Calculated properties

* Au3GaSi in Cmcm, no. 63: DFT-r2SCAN R(450 nm) 49 %, R(550 nm) 48 %, R(633 nm) 52 %, R(650 nm) 53 %
* HfTi2Sn in P4/mmm, no. 123: DFT-r2SCAN R(450 nm) 46 %, R(550 nm) 50 %, R(633 nm) 55 %, R(650 nm) 57 %
* LaYNi2Si2 in P-3m1, no. 164: DFT-r2SCAN R(450 nm) 41 %, R(550 nm) 48 %, R(633 nm) 59 %, R(650 nm) 61 %
* La5Ru2Ag in I4/mcm, no. 140: DFT-r2SCAN R(450 nm) 55 %, R(550 nm) 59 %, R(633 nm) 62 %, R(650 nm) 62 %
* Rh6Sn3B2Bi2 in P-62m, no. 189: DFT-r2SCAN R(450 nm) 47 %, R(550 nm) 46 %, R(633 nm) 51 %, R(650 nm) 53 %
* Nb3V3Sb2 in R32, no. 155: DFT-r2SCAN R(450 nm) 57 %, R(550 nm) 58 %, R(633 nm) 60 %, R(650 nm) 61 %
* AuInGa2 in P2_1/m, no. 11: DFT-r2SCAN R(450 nm) 79 %, R(550 nm) 78 %, R(633 nm) 76 %, R(650 nm) 76 %
* CoNiIrGa in F-43m: DFT-r2SCAN R(450 nm) 44 %, R(550 nm) 54 %, R(633 nm) 65 %, R(650 nm) 66 %